Simulation summary

Within r²SCAN, ScIrSb (Pnma) is found to have a net magnetic moment of 0.00 μB per formula unit.

Cd₃BeTe₄ (P4̄3m) was studied in r²SCAN+rVV10, where its net magnetic moment equals 0.00 μB per formula unit.

Ni₄AlSi (Pmc2₁) was studied in r²SCAN, where its net magnetic moment equals 0.00 μB per formula unit.

MgIn₁₀Se₈S₈ (R3̄m) was studied in r²SCAN, where its net magnetic moment equals 0.00 μB per formula unit.

Within GGA-PBEsol, Cu₂SeSO₈ (Amm2) (remark: another spin order may be lower) is found to have a net magnetic moment of 2.00 μB per formula unit.

Within r²SCAN, YRhGe (Pnma) is found to have a net magnetic moment of 0.00 μB per formula unit.

KFe₂As₂ (I4/mmm) was studied in GGA-PBEsol (remark: other calculations of this phase find no net moment), where its net magnetic moment equals 1.44 μB per formula unit.

Within GGA-PBEsol, ScMn₂ (Fd3̄m) (remark: doubtful) is found to have a net magnetic moment of 0.31 μB per formula unit.